Simulation summary

| formula | symmetry | functional | result |
|---|---|---|---|
| Au2BaI2O4Sr3 | Cm | MACE-MPA-0 (machine-learned potential) | unit-cell volume (24 atoms) 638.7 Å³ |
| AuFeGa2 | P4/mmm | GGA-PBEsol | conventional cell volume (Z = 1) 55.93 Å³ |
| Ge3SiTa2 | C2 | r²SCAN | volume of the unit cell 189.7 Å³; number of atoms in the cell 12 |
| S4Se4Sn3Ti | P3m1 | r2SCAN+D3(BJ) | unit-cell volume 286.8 Å³; number of atoms in the cell 12 |
| B2 ScRu | Pm-3m | AM05 | volume of the unit cell (Z = 1) 31.82 Å³; volume per atom 15.91 Å³ |
| In3Al2N2P3 | R3m | GGA-PBEsol | unit cell volume (hexagonal axes) 574.0 Å³; number of atoms in the cell 30; volume per atom 19.13 Å³ |
| AlHoLaLi | F-43m | r²SCAN | unit cell volume (16 atoms) 418.6 Å³; volume per atom 26.16 Å³ |
| Sn | Imma | PET-MAD-S 1.6 (machine-learned potential) | unit cell volume (4 atoms) 109.9 Å³; volume per atom 27.47 Å³ |
| F6RaTi | Fm-3m | HSE | conventional cell volume 751.0 Å³; number of formula units Z 4 |
| Ni6TaV2Zn3 | Cmmm | r²SCAN | conventional cell volume 287.9 Å³; number of formula units Z 2 |
| AgNbO3 | C2/c | r²SCAN | cell volume V 630.4 Å³; number of atoms in the cell 40 |
| As3Cl4Hg6P | P1 | HSE06+D3 | unit cell volume (14 atoms) 408.9 Å³; volume per atom 29.20 Å³ |
| Ge9Sn | R3m | PET-OMAD-S (machine-learned potential) | conventional cell volume (hexagonal axes) 718.5 Å³; number of atoms in the cell 30 |
| FePd2Se2 | Ibam | GGA-PBEsol | cell volume V 305.9 Å³; number of formula units Z 4 |
| Al7GaN8 | P3m1 | GGA-PBEsol | cell volume V 169.2 Å³; number of formula units Z 1 |
| A-type Dy2O3 | - | r²SCAN | unit-cell volume 67.40 Å³; number of formula units Z 1 |
| AsCdP | I212121 | r²SCAN | unit cell volume (12 atoms) 286.3 Å³ |
| FePSi | P4/nmm | r²SCAN | volume of the unit cell 74.82 Å³; number of formula units Z 2; volume per atom 12.47 Å³ |
| GeO8Pb2Si | P3 | GGA-PBEsol | unit cell volume (12 atoms) 248.0 Å³ |
| rock-salt NaCl | Fm-3m | PET-OMat-S (machine-learned potential) | cell volume 184.7 Å³; number of formula units Z 4 |
| MoPt4W | P4/mmm | HSE | unit cell volume (6 atoms) 90.55 Å³ |
| Bi4MoO18Si5 | Pm | HSE | cell volume V (28 atoms) 404.9 Å³ |
| CrMo6Ta | Cm | r²SCAN | unit cell volume 739.8 Å³; number of atoms in the cell 48 |
| Ta4Ga2C3 | P-3m1 | r²SCAN | cell volume (9 atoms) 120.2 Å³ |